Calculated properties

crystal & symmetry & method & remark & result \\
\hline
Ag5Sc6Zn & Cmmm, no. 65 & r²SCAN & - & energy above hull 2 meV/atom; cohesive energy 3.62 eV/atom; states at Fermi level 0.67 per eV per atom; unenhanced Sommerfeld coefficient 19.0 mJ/(mol K²); density 6.14 g/cm³ \\
Li2Se6Ti2U & C2/m, no. 12 & r²SCAN & - & cohesive energy 4.45 eV/atom; states at Fermi level 0.32 per eV per atom; unenhanced Sommerfeld coefficient 8.5 mJ/(mol K²); density 5.57 g/cm³; formation energy with spin-orbit coupling -1.440 eV/atom \\
Mn2Pd2Au3 & C2/m & r²SCAN & - & energy above hull 26 meV/atom; cohesive energy 3.92 eV/atom; states at Fermi level 0.27 per eV per atom; unenhanced Sommerfeld coefficient 4.48 mJ/(mol K²); density 13.52 g/cm³; formation energy with spin-orbit coupling -0.364 eV/atom \\
H2LaRh & P4/mmm, no. 123 & r²SCAN & - & energy above hull 31 meV/atom; cohesive energy 4.16 eV/atom; states at Fermi level 0.35 per eV per atom; unenhanced Sommerfeld coefficient 3.32 mJ/(mol K²); density 7.71 g/cm³ \\
Al2Mn3Re & Amm2, no. 38 & PBEsol+DMFT & - & electronic heat capacity coefficient γ 16.740 mJ/(mol K²) \\
B2MoTi & Amm2, no. 38 & first-order quasi-harmonic phonons in HSE06 (with r2SCAN's k-mesh correction) & - & mean linear thermal expansion at 300 K by HSE06 4.8 10⁻⁶/K; mean linear thermal expansion from 300 to 1000 K by HSE06 6.2 10⁻⁶/K; mean Grüneisen parameter at 300 K by HSE06 1.45; thermal pressure coefficient at 300 K by HSE06 4.09 MPa/K; Reuss bulk modulus at 300 K by HSE06 280.5 GPa; heat capacity at constant pressure at 300 K by HSE06 69.6 J/(mol K) \\
AlCo2Pb2 & P-3m1, no. 164 & PBEsol+DMFT & - & electronic heat capacity coefficient γ 16.525 mJ/(mol K²) \\
Al4Sr3Zn2 & C2/m, no. 12 & r²SCAN & - & energy above hull 52 meV/atom; cohesive energy 2.77 eV/atom; states at Fermi level 0.36 per eV per atom; unenhanced Sommerfeld coefficient 7.65 mJ/(mol K²); density 3.59 g/cm³ \\
SSeSi & Ima2, no. 46 & r2SCAN+rVV10 & - & isochoric heat capacity (50 K) 20.7 J/(mol K); isochoric heat capacity (100 K) 36.0 J/(mol K); isochoric heat capacity (200 K) 54.3 J/(mol K); isochoric heat capacity (298 K) 63.3 J/(mol K); isochoric heat capacity (600 K) 71.4 J/(mol K); isochoric heat capacity (1000 K) 73.5 J/(mol K) \\
CsMo3S3 & P6_3/m, no. 176 & r²SCAN & - & energy above hull 0.0 meV/atom; cohesive energy 4.75 eV/atom; states at Fermi level 0.008 per eV per atom; unenhanced Sommerfeld coefficient 0.133 mJ/(mol K²); density 5.05 g/cm³ \\
Mo3Ta13 & Amm2, no. 38 & r²SCAN & - & energy above hull 39 meV/atom; cohesive energy 7.58 eV/atom; states at Fermi level 1.09 per eV per atom; unenhanced Sommerfeld coefficient 41.0 mJ/(mol K²); density 15.62 g/cm³; formation energy with spin-orbit coupling -0.060 eV/atom \\
AlGa2LaPt4 & R-3m, no. 166 & r²SCAN & - & energy above hull 40 meV/atom; cohesive energy 5.49 eV/atom; states at Fermi level 0.25 per eV per atom; unenhanced Sommerfeld coefficient 4.72 mJ/(mol K²); density 12.68 g/cm³; formation energy with spin-orbit coupling -0.966 eV/atom \\
Si0.67Al0.33O0.976N0.573 glass & - & r2SCAN+rVV10 & a learned potential made the glass & vibrational entropy at 300 K 1.46 k_B per atom; zero-point energy 103 meV/atom \\
Hf0.51Al0.49O1.457N0.199 glass & - & r2SCAN+rVV10 & a learned potential made the glass & vibrational entropy at 300 K 2.06 k_B per atom; zero-point energy 78.2 meV/atom \\
Nb3RuV2 & Cmmm, no. 65 & r²SCAN & - & energy above hull 58 meV/atom; cohesive energy 5.99 eV/atom; states at Fermi level 0.87 per eV per atom; unenhanced Sommerfeld coefficient 12.30 mJ/(mol K²); density 8.50 g/cm³ \\
Ba2MgZn & Fm-3m & r²SCAN & - & energy above hull 73 meV/atom; cohesive energy 1.88 eV/atom; states at Fermi level 0.73 per eV per atom; unenhanced Sommerfeld coefficient 6.88 mJ/(mol K²); density 3.98 g/cm³ \\
Ca3In2Ni7 & R-3m, no. 166 & r²SCAN & - & energy above hull 98 meV/atom; cohesive energy 3.77 eV/atom; states at Fermi level 0.77 per eV per atom; unenhanced Sommerfeld coefficient 21.7 mJ/(mol K²); density 6.45 g/cm³ \\
Y2Pd4Ga3Al & P-4m2 & r²SCAN & - & energy above hull 39 meV/atom; cohesive energy 4.53 eV/atom; states at Fermi level 0.59 per eV per atom; unenhanced Sommerfeld coefficient 13.9 mJ/(mol K²); density 7.65 g/cm³ \\
GeIr5Sc2 & Pbam, no. 55 & r²SCAN & - & energy above hull 0.0 meV/atom; cohesive energy 6.72 eV/atom; states at Fermi level 0.25 per eV per atom; unenhanced Sommerfeld coefficient 4.72 mJ/(mol K²); density 15.51 g/cm³; formation energy with spin-orbit coupling -0.749 eV/atom \\
O5PtY2 & C2/m, no. 12 & PET-MAD, harmonic, at constant volume, on a structure that the potential relaxed and DFT didn't & - & harmonic heat capacity at 298 K by a learned potential 155.2 J/(mol K) \\
Al2Co15Pr2 & R-3m, no. 166 & r²SCAN & - & energy above hull 61 meV/atom; states at Fermi level 0.67 per eV per atom; unenhanced Sommerfeld coefficient 30.0 mJ/(mol K²); density 8.02 g/cm³; net moment without 4f moments 23.59 μB per formula unit \\
Sr6ZrO8 & Fm-3m & r²SCAN & - & isochoric heat capacity (50 K) 61 J/(mol K); isochoric heat capacity (100 K) 160 J/(mol K); isochoric heat capacity (200 K) 278 J/(mol K); isochoric heat capacity (298 K) 322 J/(mol K); isochoric heat capacity (600 K) 360 J/(mol K); isochoric heat capacity (1000 K) 369 J/(mol K) \\
MoPt2S4Se2 & P-6m2, no. 187 & PBEsol+DMFT & - & electronic heat capacity coefficient γ 8.217 mJ/(mol K²) \\
Cr4InNiSe8 & F-43m, no. 216 & r²SCAN & - & vibrational entropy (50 K) 43 J/(mol K); vibrational entropy (100 K) 148 J/(mol K); vibrational entropy (200 K) 330 J/(mol K); vibrational entropy (298 K) 456 J/(mol K); vibrational entropy (600 K) 693 J/(mol K); vibrational entropy (1000 K) 869 J/(mol K) \\